First-principles data

Compound  Space group  System  Theory  Result
Sr4RuO6  #167  600 K  r2SCAN  percentage ratio of third-order to harmonic forces under classical thermal sampling 21; percentage of the inverse lifetime of heat-carrying phonons due to four-phonon collisions 8; wave-like tunneling share of κ_L in percent 25
Sc5O2(112) slab  #15  -  r2SCAN  work function φ 3.2 eV
GdO2  C2/m  -  r2SCAN  phonon free energy F_ph(50 K) 58 meV/atom; phonon free energy F_ph(100 K) 56 meV/atom; phonon free energy F_ph(200 K) 46 meV/atom; phonon free energy F_ph(298 K) 27 meV/atom; phonon free energy F_ph(600 K) -68 meV/atom; phonon free energy F_ph(1000 K) -251 meV/atom
Hf2Zr2CN3  #166  -  r2SCAN  ΔE_f -1.7 eV per atom